Compound & Space group & Functional & Result \\
\hline
Nb6TeZn & Pm-3, cubic & DFT-r2SCAN & unit cell volume 141.9 Å³; number of atoms in the cell 8 \\
pyrite-type MgTe2 & Pa-3, cubic & r2SCAN+rVV10 & unit cell volume 349.4 Å³; number of formula units Z 4 \\
BrCd2ClF4Na2 & I4mm, tetragonal & WC & unit cell volume 396.1 Å³; number of formula units Z 2 \\
tetragonal SiU3 & - & revPBE+D3 & unit cell volume (16 atoms) 288.8 Å³; volume per atom 18.05 Å³ \\
Bi2S3Sb2Te3 & R-3m, rhombohedral & HSE06+D3(BJ) & unit cell volume (hexagonal axes) 820.7 Å³; number of atoms in the cell 30 \\
Cd3Se4Zn & P-43m, cubic & r2SCAN+rVV10 & unit cell volume 214.2 Å³; number of formula units Z 1 \\
NbTa & P4/mmm, tetragonal & PET-OMat-S (machine-learned potential) & unit cell volume (2 atoms) 36.53 Å³ \\
CaCrO6SnSr & F-43m, cubic & DFT-r2SCAN & unit cell volume (Z = 4) 483.0 Å³ \\
H2NiTc & R-3m, rhombohedral & DFT-r2SCAN & unit cell volume (hexagonal axes, 12 atoms) 87.36 Å³; volume per atom 7.280 Å³ \\
MgSb2O6 & P-31m & DFT-r2SCAN & unit cell volume (9 atoms) 105.0 Å³ \\
Ge2SiSn & Pmc21, orthorhombic & DFT-r2SCAN & unit cell volume 197.7 Å³; number of formula units Z 2 \\
KNa5As2 & Immm & MACE-MPA-0 (machine-learned potential) & unit cell volume (16 atoms) 503.4 Å³ \\